Simulation summary

[r2SCAN+rVV10] tetragonal ThSbAs in P4/nmm: crystal density = 8.98 g cm⁻³, energy relative to competing phases = -24 meV atom⁻¹, cohesive energy of the solid = 5.24 eV/atom, density of states at the Fermi energy = 0.26 per eV per atom
[DFT (r2SCAN)] hexagonal Be₃Ni₂Zr in P6/mmm: crystal density = 5.83 g cm⁻³, cohesive energy of the solid = 4.85 eV/atom, density of states at the Fermi energy = 0.55 per eV per atom
[r2SCAN+rVV10] ThTe2 in P-62m: crystal density = 8.62 g cm⁻³, energy relative to competing phases = -44 meV atom⁻¹, cohesive energy of the solid = 5.24 eV/atom, density of states at the Fermi energy = 0.05 per eV per atom
[r2SCAN+rVV10] monoclinic AgCs₂PSe₄ in C2: crystal density = 4.51 g cm⁻³, energy relative to competing phases = 29 meV atom⁻¹, cohesive energy of the solid = 3.16 eV/atom
[DFT (r2SCAN)] cubic FeCuK₂F₆ in Fm3̄m: crystal density = 3.77 g cm⁻³, energy relative to competing phases = 53 meV atom⁻¹
[DFT (r2SCAN)] Ba2Cd2P in R-3m: crystal density = 5.26 g cm⁻³, energy relative to competing phases = 40 meV atom⁻¹, cohesive energy of the solid = 2.65 eV/atom, density of states at the Fermi energy = 0.48 per eV per atom
[DFT (r2SCAN)] orthorhombic LuLa₄ in Immm: crystal density = 6.85 g cm⁻³, cohesive energy of the solid = 3.98 eV/atom, density of states at the Fermi energy = 1.46 per eV per atom
[DFT (r2SCAN)] monoclinic Be₃Ni₄Ta₃Si₂ in C2/m: crystal density = 10.18 g cm⁻³, energy relative to competing phases = 144 meV atom⁻¹, cohesive energy of the solid = 5.70 eV/atom, density of states at the Fermi energy = 0.61 per eV per atom
[DFT (r2SCAN)] tetragonal Al₂Pt₂Rh in I4/mmm: crystal density = 12.91 g cm⁻³, cohesive energy of the solid = 5.78 eV/atom, density of states at the Fermi energy = 0.214 per eV per atom
[DFT (r2SCAN)] tetragonal NiLi₂Si in P4/nmm: crystal density = 3.45 g cm⁻³, energy relative to competing phases = 10 meV atom⁻¹, cohesive energy of the solid = 3.49 eV/atom, density of states at the Fermi energy = 0.37 per eV per atom
[DFT (PBE)] tetragonal Os₂Fe₂EuB₄ in P4̄: crystal density = 10.79 g cm⁻³, energy relative to competing phases = 0 meV atom⁻¹, cohesive energy of the solid = 6.31 eV/atom, density of states at the Fermi energy = 0.38 per eV per atom
[r2SCAN+U] Sr2CrF6 in Immm: crystal density = 4.30 g cm⁻³, energy relative to competing phases = 116 meV atom⁻¹